formula, space group, system, theory, remark, result
monoclinic Ba8Rh3Au2 intermetallic, C2/m, -, DFT (r2SCAN), -, avg. Bader charge (Ba) 0.98 e; avg. Bader charge (Rh) -1.71 e; avg. Bader charge (Au) -1.32 e
La2RhPt3Ge4, P-4m2, -, DFT (PBEsol), doubtful, N(E) within ~0.2 eV of E_F 0.596 states/eV per atom
monoclinic cesium barium magnesium sulfide Cs2BaMg2S4, C2/m, -, PET-OMAD-S (machine-learned potential), -, cell volume per atom 30.7 Å^3/atom
hexagonal vanadium gold aluminum germanide V4AuAlGe2, P-6m2, -, TPSS, doubtful: it includes the strain energy of another functional's geometry, enthalpy of formation -0.02 eV per atom
NbOIBr2, C2, -, r2SCAN+rVV10, -, effective mass of holes in the b direction 0.96 m_e; effective mass of holes at 9° to the ab-plane normal 5.2 m_e; m_h at 9° to [100] 14 m_e
cubic ScCu4Sn intermetallic, F-43m, -, DFT (r2SCAN), -, enthalpy of formation -0.20 eV per atom
triclinic cesium rubidium tin telluride CsRbSnTe3, P-1, -, r2SCAN+rVV10, -, electron mass 6° off the [101] direction 0.81 m_e; electron mass 12° off the [11−1] direction 1.3 m_e; electron mass 15° off the [1−10] direction 3.1 m_e
triclinic C6H4BrNO2, P1, at 2 GPa, HSE06+BSE, -, electron–hole binding energy of the lowest direct excitonic state 2.104 eV; lowest bright exciton energy 3.033 eV
Y3Si5ON9, Pbcm, -, DFT (r2SCAN), -, ε_∞ 4.68; lattice contribution to the static dielectric constant 9.75; index of refraction 2.16; optical birefringence 0.029; electronic zero-frequency reflectivity R(0) 0.135; clamped-ion polarisability 28.2 Å³ per formula unit
orthorhombic vanadium ruthenium silicide V2Ru5Si, Pbam, -, DFT (r2SCAN), -, elastic constant C44 173 GPa; elastic constant C55 169 GPa; elastic constant C66 110 GPa
orthorhombic TeO2, Pnma, -, r2SCAN+rVV10, elastically unstable, elastic constant C11 149 GPa; elastic constant C12 20.8 GPa; elastic constant C13 22.8 GPa; elastic constant C22 184 GPa; elastic constant C23 -9.0 GPa; elastic constant C33 50.3 GPa
rhombohedral rubidium silver zinc bromide RbAg2Zn2Br7, R32, -, r2SCAN+rVV10, -, avg. Bader charge (Rb) 0.87 e; avg. Bader charge (Ag) 0.49 e; avg. Bader charge (Zn) 1.04 e; avg. Bader charge (Br) -0.56 e
2H-BaNiO3, P63/mmc, -, r2SCAN+U, -, average Bader volume per Ba atom 22.5 Å^3; average Bader volume per Ni atom 6.5 Å^3; average Bader volume per O atom 12.3 Å^3
cubic Na2Se(111)/rhombohedral Al4C3(0001) interface, -, -, r2SCAN+rVV10, -, work of separation per unit area 0.371 J/m²; shortest interatomic distance across the interface 2.62 Å; interface dipole -0.853 eV
Er2Hf2O7 pyrochlore, -, "element: Er, at: L", "r2SCAN, harmonic", -, square root of the one-axis MSD of erbium atoms at 0 K calculated with the r²SCAN functional 0.0376 Å; square root of the one-axis MSD of erbium atoms at 298 K calculated with the r²SCAN functional 0.104 Å
orthorhombic CaNiIn4 intermetallic, Cmcm, -, DFT (r2SCAN), -, resistivity at room temperature with current parallel to a 9.6 μΩ cm; 300 K resistivity in the b direction 21 μΩ cm; ρ (I ∥ c) at room temperature 15 μΩ cm
GeHfO4, Cmmm, -, TASK, -, computed band gap 2.98 eV
trigonal strontium titanium aluminum oxide Sr3TiAl2O9, P-3m1, +2% uniaxial strain along [0001], DFT (PBEsol), -, computed band gap 0.00 eV
monoclinic thallium sulfide Tl3S2, Pm, -, r2SCAN+rVV10, -, cell volume per atom 29.0 Å^3/atom
orthorhombic CaMnOSe, Cmc21, at 300 K, DFT (r2SCAN), -, upper cut-off frequency enclosing 50% of the integrated spectral thermal conductivity κ(ω) 48 1/cm; upper cut-off frequency enclosing 90% of the integrated spectral thermal conductivity κ(ω) 143 1/cm
monoclinic Ge2TeSe, Pm, holes in the valence band, HSE06 + spin-orbit coupling, -, thermopower at 900 K for a doping level of 1e+18 cm⁻³ 67 μV K⁻¹; thermopower at 900 K for a doping level of 1e+19 cm⁻³ 155 μV K⁻¹; thermopower at 900 K for a doping level of 1e+20 cm⁻³ 211 μV K⁻¹; thermopower at 900 K for a doping level of 1e+21 cm⁻³ 94 μV K⁻¹
tetragonal zinc tin sulfide Zn2SnS4, I-4, (100) slab, r2SCAN+rVV10, about 0.9 eV less on a face of like energy, surface semi-local DFT ionization potential (IP) 7.41 eV; CBM depth below vacuum (semi-local functional) 5.47 eV
orthorhombic Hf2TiBi2 intermetallic, Cmc21, -, DFT (r2SCAN), -, cell volume per atom 22.6 Å^3/atom
trigonal SnSiO4, P312, P312 order with 88% unlike pairs, RS-DDH, -, computed band gap 7.18 eV